Computed values

Formula & Symmetry & Case & Functional & Remark & Result \\
\hline
BaSbO2Cl & Cmcm & N on O's site & r2SCAN with HSE06 band edges & further charges may be stable & unpaired-electron count n$_{unp}$ at a net charge of 0 1; unpaired-electron count n$_{unp}$ at a net charge of -1 0.00 \\
SrCa$_{2}$P$_{2}$ & P-3m1 & Ca-site Li (LiCa) & r2SCAN+rVV10 with HSE06 band edges & - & unpaired-electron count n$_{unp}$ at a net charge of +3 0.00; unpaired-electron count n$_{unp}$ at a net charge of 0 1; unpaired-electron count n$_{unp}$ at a net charge of -1 0.00 \\
SrTiO$_{3}$ & Imma & antisite Ti on the Sr sublattice (TiSr) & r2SCAN with HSE06 band edges & further charges may be stable; By its imaginary polar vibration the perfect crystal would distort at 0 K, and these numbers are for the undistorted form & unpaired-electron count n$_{unp}$ at a net charge of +2 0.00; unpaired-electron count n$_{unp}$ at a net charge of +1 1 \\
ordered BeSe$_{0.5}$S$_{0.5}$ & I-42d & S self-interstitial (S$_\text{i}$) & r2SCAN with HSE06 band edges & - & unpaired-electron count n$_{unp}$ at a net charge of +2 0.00; unpaired-electron count n$_{unp}$ at a net charge of +1 1; unpaired-electron count n$_{unp}$ at a net charge of 0 0.00; unpaired-electron count n$_{unp}$ at a net charge of -2 0.00 \\
AcCl3 & P63/m & S on Cl's site & r2SCAN+rVV10 with HSE06 band edges & - & unpaired-electron count n$_{unp}$ at a net charge of +3 0.00; unpaired-electron count n$_{unp}$ at a net charge of +1 0.00; unpaired-electron count n$_{unp}$ at a net charge of 0 1; unpaired-electron count n$_{unp}$ at a net charge of -1 0.00 \\
AcBi$_{3}$S$_{6}$ & P2$_{1}$/m & antisite Bi on the S sublattice (BiS), Wyckoff 2e, x = 0.1, y = 0.25, z = 0.93 & r2SCAN+rVV10 with HSE06 band edges & further charges may be stable & unpaired-electron count n$_{unp}$ at a net charge of +3 0.00; unpaired-electron count n$_{unp}$ at a net charge of 0 1; unpaired-electron count n$_{unp}$ at a net charge of -1 0.00 \\
La3YO6 & R-3 & Mg on Y's site, site 3a at 0 0 0 & r2SCAN with HSE06 band edges & - & unpaired-electron count n$_{unp}$ at a net charge of +1 0.00; unpaired-electron count n$_{unp}$ at a net charge of 0 1; unpaired-electron count n$_{unp}$ at a net charge of -1 0.00 \\
Li$_{5}$TlO$_{4}$ & P4$_{2}$/nmc & O-site N (NO), Wyckoff position 8g (0.25, 0.64, 0.02) & r2SCAN with HSE06 band edges & - & unpaired-electron count n$_{unp}$ at a net charge of +3 0.00; unpaired-electron count n$_{unp}$ at a net charge of +1 2; unpaired-electron count n$_{unp}$ at a net charge of 0 1; unpaired-electron count n$_{unp}$ at a net charge of -1 0.00 \\
CdBeS$_{2}$ & I-42d & S-site N (NS) & r2SCAN with HSE06 band edges & - & unpaired-electron count n$_{unp}$ at a net charge of +2 1; unpaired-electron count n$_{unp}$ at a net charge of +1 0.00; unpaired-electron count n$_{unp}$ at a net charge of 0 1; unpaired-electron count n$_{unp}$ at a net charge of -1 0.00 \\